PBEsol gives Mg2GeSi2O8 in C2/m a volume of 10.5 Å3/atom. r²SCAN+rVV10 gives Se4Sn3 in R-3m a MFP below which phonons contribute 50% of κ_lat at 300 K (r²SCAN, BTE) of 12.9 nm and a relative weight of four-phonon processes in the scattering of heat-conducting phonons at 300 K (r2SCAN Boltzmann transport) of 8.2 %. r2SCAN gives Co2PtZr2 in P4/mbm an unscreened free-carrier plasma energy ħω_p of 3.87 eV, a minimum unscreened ħω_p over polarizations of 3.66 eV, an energy of the lowest-lying plasmon of 14.72 eV, a solar-weighted absorptance of an optically thick sample of 41 %, a visible light transmittance of a 10 nm film of 21 % and a spectral width of the hyperbolic regime of 0.00 eV. TASK gives C5H13N3O3 in P-1 (+2% (001) biaxial strain) a calculated Eg of 4.61 eV. r2SCAN gives CuGe3V12 in Pmmm an E_f of -0.27 eV per atom. r2SCAN gives the Va_Ir^0 defect in IrRhScSi2 in I-4m2 (Ir-rich limit) a formation energy of 2.53 eV. r²SCAN+D3(BJ)-ATM predicts that AuBiSr in P-6m2 has an electronic DOS in a window of about ±0.2 eV centered on the Fermi energy of 0.224 states/eV per atom and an average Fermi velocity of 3.971 10⁵ m/s. HSE06 gives Al2As4Ba3 in Pnma a calculated Eg of 1.75 eV. r2SCAN predicts that AuPdSn6 in C2/m has a free-carrier plasma frequency of 3.44 eV, a root-mean-square Fermi velocity of 4.98 ×10⁵ m/s, an electrical resistivity times electron MFP of 22.6 ×10⁻¹⁶ Ω m², an ωp,min of 3.07 eV, a largest intraband plasma frequency of 3.78 eV and a ρ × λ (best axis) of 19.4 ×10⁻¹⁶ Ω m². r²SCAN and r²SCAN+rVV10 gives InTe in R3m an electronic part of the relative permittivity (εel) of 8.56, a phonon contribution to the static permittivity of 2.15, a refr. index of 2.93, a Δn of 0.108, a reflectance R (hν < Eg) of 0.241 and an electronic polarizability αe of 12.2 Å³ per formula unit. r²SCAN+rVV10 gives a Cu5Ge(01-12) slab in R32 a specific surface energy of 1.72 J m-2. r2SCAN gives La2Pd2Ga in P4/mbm an unscreened free-carrier plasma energy ħω_p of 3.59 eV, a minimum unscreened ħω_p over polarizations of 3.45 eV, an energy of the lowest-lying plasmon of 11.25 eV, a −ε1/ε2 at 633 nm of 0.21, a solar-weighted absorptance of an optically thick sample of 42 % and a visible light transmittance of a 10 nm film of 33 %. r2SCAN predicts that CaCd3O4 in Pm-3m has an electron effective mass mn* (density of states) of 0.17 m₀, a conduction band effective density of states Nc at 300 K of 1.8e+18 cm⁻³, a gap to the next-higher conduction band of 3.78 eV, a hole eff. mass of 1.0 m₀, a valence band DOS mass of 2.9 m₀ and an effective density of states for holes at T = 300 K of 1.3e+20 cm⁻³. r²SCAN+rVV10 gives Rb3PmTb2Te6 in C2/m (remark: 4f levels left out) an E above hull of 1 meV per atom, a ρ of 5.50 g cm⁻³ and a ΔHf (incl. SOC) of -1.647 eV per atom. HSEsol predicts that Co3V2Zr in P4/mmm has a magnetization M of 0.82 Bohr magnetons per atom. r2SCAN predicts that InNi4Pd in F-43m has a number of electrons in occupied 3d states per Ni atom of 8.9, a nickel 3d band centre (filled states only, Fermi level at zero) of -1.82 eV, a number of electrons in occupied 4d states per Pd atom of 9.4, a palladium 4d band centre (filled states only, Fermi level at zero) of -3.00 eV, a number of electrons in occupied 5s states per In atom of 1.2 and an indium 5s band centre (filled states only, Fermi level at zero) of -7.08 eV. r2SCAN gives AlC2Hf in P4/mmm an a of 3.198 Å, a c-axis lattice parameter of 4.453 Å, a ρ of 8.369 g cm⁻³ and an average nearest-neighbour interatomic distance of 2.226 Å. r2SCAN gives CrFe4Ti5 in P4/mmm a Ti-3d N(EF) per eV per Ti atom of 0.36, a Cr-3d N(EF) per eV per Cr atom of 0.85 and a Fe-3d N(EF) per eV per Fe atom of 0.19. r²SCAN+U shifted to the HSE06 gap gives Co3O8Rb8 in C2/m a photon energy at which the direct absorption coefficient reaches 1 μm⁻¹ of 3.51 eV, a calculated absorption edge offset above Eg of 0.43 eV, a photon energy at which the direct absorption coefficient reaches 10 μm⁻¹ of 4.53 eV, an α_direct at λ = 589 nm of 0.00 per μm and a maximum theoretical PV efficiency for a 0.5-micrometer-thick absorber (direct absorption only) of 1.0 %. HSE06 predicts that ZnTe in P-3m1 has a calculated Eg of 1.75 eV. Experimentally, ZnTe (phase not stated) has a band gap of 2.25 eV (direct, mainly room-temperature values). HSE06 gives sulvanite-type Cu3NbTe4 in P-43m a volume of 27.3 Å3/atom. r2SCAN gives Ba2O6TaTi in Fm-3m an electronic DOS in a window of about ±0.2 eV centered on the Fermi energy of 0.227 states/eV per atom. r2SCAN gives Ni5Sb2 in C2/m a DOS at the Fermi level (SOC included) of 0.73 per eV per atom. MACE-MPA-0 (machine-learned potential) gives β1-Ni3Si (strained +6.75% in shear between [110] and [001]) a frequency of the lowest Γ-point optical mode (negative values denote imaginary frequencies) of 150.1 cm-1.